r2SCAN with HSE06 band edges run on Cu4SiP8 [I41/a], S on P's site, site 16f at 0.09 0.14 0.37 finished: zero phonon line (hole capture at charge 0) = 1.27 eV, relaxation energy (hole capture at charge 0) = 0.46 eV, mean phonon energy (hole capture at charge 0) = 24 meV, lower bound on the Huang Rhys factor (hole capture at charge 0) = 19.3, classical barrier to nonradiative capture (hole capture at charge 0) = 0.36 eV, emission peak if radiative (hole capture at charge 0) = 0.81 eV
r2SCAN run on HfTi₂InC [#123] finished: absorption of a small sphere in water (400 to 700 nm) = 9.2 μm²/μm³, absorption of a small sphere in water (700 to 1350 nm) = 5.3 μm²/μm³